First-principles data

[DFT (r2SCAN)] ScCr2AsO8 (Imm2): net moment per formula unit = 4.00 μB
[DFT (r2SCAN)] Cu2GeSeS2 (Imm2): net moment per formula unit = 0.00 μB
[DFT (r2SCAN)] Mn4Se3Te (Pmm2): net moment per formula unit = 0.00 μB
[hybrid DFT (HSE06)] Li16Ca8Si7O28(O2)2 (I-42m): net moment per formula unit = 0.00 μB
[DFT (r2SCAN)] MgVS2 (C2/m): net moment per formula unit = 0.00 μB
[DFT (r2SCAN)] BeFeCrO4 (Pnma): net moment per formula unit = 2.00 μB
[r2SCAN+rVV10] Hg2ReO5 (P-1): net moment per formula unit = 0.00 μB
[revPBE] TiVO4 (C2/c) (remark: another spin order may be lower): net moment per formula unit = 1.00 μB